Compound, Method, Remark, Vibrational entropy at 300 K [k_B per atom], Zero-point energy [meV/atom]
45.9SiO₂·36.5TiO₂·17.6Nb₂O₅ glass, r²SCAN+rVV10, a learned potential made the glass, 2.06, 85.0
non-crystalline Co₅₈W₉Ta₅B₂₈, r2SCAN meta-GGA, a learned potential made the glass, 2.91, 53.2
amorphous Si78B22 oxynitride with 36% N, r²SCAN+rVV10, a learned potential made the glass, 1.43, 113
amorphous Ge30Ga15Se55, r²SCAN+rVV10, a learned potential made the glass, 4.73, 27.1
non-crystalline Fe₆₀Ta₆B₁₀P₂₄, r2SCAN meta-GGA, a learned potential made the glass, 3.14, 46.3
(ZnO)₀.₇₈₈(In₂O₃)₀.₂₁₂ glass, r²SCAN+rVV10, a learned potential made the glass, 2.81, 57.8
Si₀.₇₃Al₀.₂₇O₀.₅₄₁N₀.₈₈₃ glass, r²SCAN+rVV10, a learned potential made the glass, 1.37, 106
Si₀.₇₆La₀.₂₄O₁.₄₁₄N₀.₃₁ glass, r²SCAN+rVV10, a learned potential made the glass, 1.92, 94.4
B₀.₅₃Mg₀.₄₇O₀.₇₈₄N₀.₃₂ glass, r²SCAN+rVV10, a learned potential made the glass, 1.60, 108
48Ta₂O₅·14.6Al₂O₃·29.3ZrO₂·8.1SiO₂ glass, r²SCAN+rVV10, a learned potential made the glass, 2.26, 75.7
68.9SiO₂·21.9BaO·9.3B₂O₃ glass, r²SCAN+rVV10, a learned potential made the glass, 2.03, 98.6
63.4TiO₂·24.2Nb₂O₅·12.4SiO₂ glass, r²SCAN+rVV10, a learned potential made the glass, 2.14, 76.4
(HfO₂)₀.₉₀₁(Ta₂O₅)₀.₀₉₉ glass, r²SCAN+rVV10, a learned potential made the glass, 2.44, 68.6
"Si₄₆C₁₄N₁₃H₂₇ glass (at.%, density 2.032 g/cm³)", r²SCAN+rVV10, a learned potential made the glass, 1.43, 130
Ge₄₆Se₅₄ glass, r²SCAN+rVV10, a learned potential made the glass, 4.82, 26.7
amorphous B42Zn40Si18 oxide, r²SCAN+rVV10, a learned potential made the glass, 1.96, 100
amorphous Si95La5 oxide, r²SCAN+rVV10, a learned potential made the glass; the cells have voids, 1.74, 103
non-crystalline Zr₆₇Co₃₃, r2SCAN meta-GGA, a learned potential made the glass, 4.52, 26.2
amorphous Si46Al31Mg23 oxide, r²SCAN+rVV10, a learned potential made the glass, 1.73, 94.7
"an amorphous solid of 48.8% N, 51.2% Si by atoms, at 3.1 g/cm³", r²SCAN+rVV10, a learned potential made the glass, 1.34, 104
Si₀.₈₁Sr₀.₁₉O₀.₆₂₂N₀.₇₉₂ glass, r²SCAN+rVV10, a learned potential made the glass, 1.67, 99.9
49.1ZnO·28.2SnO₂·12.9Al₂O₃·9.8In₂O₃ glass, r²SCAN+rVV10, a learned potential made the glass, 2.41, 68.0
non-crystalline Ti₅₀Al₅₀ (at.%), r2SCAN meta-GGA, a learned potential made the glass; some cells are partly ordered, 3.10, 43.9
Al₀.₅₃Mg₀.₄₇O₁.₁₀₂N₀.₁₀₉ glass, r²SCAN+rVV10, a learned potential made the glass, 1.76, 83.8